First-principles data

r2SCAN meta-GGA run on Na2Sr2Zn in I4/mmm finished: density of states at the Fermi energy = 0.44 per eV per atom
r2SCAN meta-GGA run on Ca2N3V in C2/c, (010) surface, terminated by 2 Ca over 2 N finished: γ_surf = 0.9 J m⁻²
DFT (PBEsol) run on Mn3Pt in P-4m2, +1.5% (100) biaxial strain finished: lattice parameter c = 3.808 angstrom, ρ_calc = 11.66 g cm⁻³, mean nearest-neighbor separation = 2.573 angstrom, shortest Mn nearest-neighbour distance = 2.567 angstrom, maximum first-shell Mn–neighbour separation r_max = 2.726 angstrom, strain component in the direction normal to (100) = -1.109 %
DFT (PBEsol) run on Al2LaO6Ti in P4/mmm finished: ΔHf = -2.9 eV/atom
r2SCAN with HSE06 band edges run on Ba2Bi2O5 in P21/c, Sn_Bi center finished: zero-phonon line energy E_ZPL for capture of a hole by the defect with charge -1 = 1.48 eV, relaxation energy for hole capture in charge state -1 = 0.85 eV, mean phonon energy Eph for capture of a hole by the -1 charge state = 36 meV, lower-bound estimate of the Huang–Rhys parameter S for hole trapping in charge state -1 = 23.8, classical activation energy for non-radiative capture of a hole by the defect with charge -1 = 0.12 eV, emission peak energy for radiative hole capture in charge state -1 = 0.63 eV
r2SCAN meta-GGA run on F4KMoNaO2 in P4/nmm finished: potassium 3p occupation number per atom = 6.0, occupied K 3p band center relative to the valence band maximum = -11.30 eV, molybdenum 4d occupation number per atom = 3.2, occupied Mo 4d band center relative to the valence band maximum = -4.41 eV, oxygen 2p occupation number per atom = 4.8, occupied O 2p band center relative to the valence band maximum = -1.09 eV
LAK run on CCr2Ga in P63/mmc finished: elastic stiffness c33 = 258 GPa, elastic stiffness c44 = 90.1 GPa, elastic stiffness c66 = 87.8 GPa
r2SCAN + spin-orbit coupling run on RbNbB2O6 in Pmn21, holes finished: Seebeck coefficient at 600 K and a carrier concentration of 1e+18 cm⁻³ = 769 uV/K, Seebeck coefficient at 600 K and a carrier concentration of 1e+19 cm⁻³ = 570 uV/K, Seebeck coefficient at 600 K and a carrier concentration of 1e+20 cm⁻³ = 372 uV/K, Seebeck coefficient at 600 K and a carrier concentration of 1e+21 cm⁻³ = 172 uV/K